With rVV10, we obtain for BiGaO3 (space group R-3) (remark: doubtful: it relaxed to a cell whose proportions differ from the given one's by over 8%) a formation energy of -1.6 eV/atom. Calculations on Ti₂Ta₅ (space group C2/m) with r2SCAN yield a formation energy of 0.1 eV/atom. Calculations on CsCaCuSe₂ (space group Cmme) with HSE06 yield a formation energy of -1.3 eV/atom. Calculations on Sc2MgSn2 (space group P4/mbm) with r2SCAN yield a formation energy of -0.6 eV/atom. Calculations on La3IrIn4 (space group I4/mcm) with r2SCAN yield a formation energy of -0.6 eV/atom. Calculations on LuCu₇O₁₂ (space group Im3̄) with r2SCAN+U yield a formation energy of -1.0 eV/atom. Calculations on anatase TiO2 (space group I41/amd) with revPBE+D3 yield a formation energy of -2.9 eV/atom. In experiments on TiO2 (I41/amd), the formation enthalpy is -941.4 kJ/mol (anatase, 298 K). With r2SCAN, we obtain for Hf2TiPd4Sb4 (space group I-42m) a formation energy of -0.7 eV/atom. With HSE06, we obtain for NiZnAl (space group Imma) a formation energy of -0.3 eV/atom. With PBEsol, we obtain for PdInNiSn2 (space group P3m1) a formation energy of -0.3 eV/atom. Calculations on C₁₄H₁₄BrNO (space group P1̄) with r2SCAN+rVV10 yield a formation energy of -0.1 eV/atom. With r2SCAN, we obtain for Ba3PdAu2Al9 (space group P4/nmm) a formation energy of -0.5 eV/atom.